Simulation summary

[DFT (r2SCAN)] Nb3Mo4 [R-3]: average interband dielectric loss factor ε″ over the 800–2500 nm band = 33
[r2SCAN + SOC] Hf2N2S [Immm], free carriers (electrons): thermopower at 300 K for a doping level of 1e+18 cm⁻³ = -512 μV/K, thermopower at 300 K for a doping level of 1e+19 cm⁻³ = -317 μV/K, thermopower at 300 K for a doping level of 1e+20 cm⁻³ = -145 μV/K, thermopower at 300 K for a doping level of 1e+21 cm⁻³ = -70 μV/K
[DFT (r2SCAN)] Al2(HPO3)3 [P63/m]: effective mass of electrons in the (001) plane = 2.2 mₑ, effective electron mass in the c direction = 3.1 mₑ
[PET-OMat-S (machine-learned potential)] NiCuPb2 [P-3m1]: frequency of the lowest Γ-point optical mode (negative values denote imaginary frequencies) = 85.04 cm-1
[hybrid DFT (HSE06)] RaCoIO6 [P312]: computed smallest direct band-gap energy E_g,dir = 4.18 eV, bandgap calculated with spin–orbit coupling (SOC) = 3.92 eV, computed lowest direct energy gap with spin–orbit effects = 4.12 eV
[DFT (r2SCAN)] YRu2GeP [I4mm]: V_zz(Y) = -6.63 ×10²¹ V/m², quadrupole asymmetry parameter for yttrium = 0.00, V_zz(Ru) = 2.28 ×10²¹ V/m², quadrupole asymmetry parameter for ruthenium = 0.46, magnitude of e²qQ/h at the Ru site = 25.4 MHz, Ru NQR frequency ν_NQR (highest line) = 7.33 MHz
[DFT (r2SCAN)] ScMgRhGa [F-43m]: modulus of elasticity in shear = 39.9 GPa, Young's modulus = 106 GPa, Poisson's ratio = 0.33, density ρ = 6.00 g/cm3, bulk modulus B = 105 GPa, Ranganathan–Ostoja-Starzewski anisotropy index = 1.9
[r2SCAN+rVV10] Im-3m Li(110) on Pnma NiSi(001): work of separation per unit area = 2.53 J/m^2, shortest distance across the interface = 2.47 Å, contact potential difference Φ(film) − Φ(substrate) = -1.36 eV